Calculated properties

Task: estimate the DFT (r2SCAN) result for Ba2MgZn (space group P4/mmm).
Answer: field gradient's asymmetry (Zn) 0.00, quadrupole coupling size (Zn) 0.746 MHz and highest NQR line (Zn) 0.224 MHz

Q: What does hybrid DFT (HSE06) give for a substitutional W impurity at the Nb site in KCu2NbSe4 (space group Ama2)?
A: The transition level above valence band (+1/0) is 1.45 eV, the transition level below conduction band (+1/0) is 0.76 eV, the transition level above valence band (0/-1) is 2.13 eV and the transition level below conduction band (0/-1) is 0.08 eV.